Calculated properties

Q: What does hybrid DFT (HSE06) give for Mg3Sb2 (R-3c)?
A: The computed energy band gap is 0.38 eV.
In experiments on Mg3Sb2 (hexagonal, P-3m1), the band gap is 0.82 eV.